{"formula": "europium rhodium titanium oxide (Eu₂RhTiO₆)", "sg": "C2/m", "xc": "r²SCAN", "E_above_hull [meV per atom]": 11, "cohesive energy E_c [eV atom⁻¹]": 5.97, "D(E_F) [per eV per atom]": 0.98, "γ_band [mJ/(mol K²)]": 23.0, "crystal density [g/cm³]": 7.75}
{"formula": "WRh2Pt6", "sg": "P42/mnm", "xc": "r²SCAN", "E_above_hull [meV per atom]": 0.0, "cohesive energy E_c [eV atom⁻¹]": 6.12, "D(E_F) [per eV per atom]": 0.97, "γ_band [mJ/(mol K²)]": 20.52, "crystal density [g/cm³]": 19.31, "energy of formation including the spin-orbit interaction [eV atom⁻¹]": -0.223}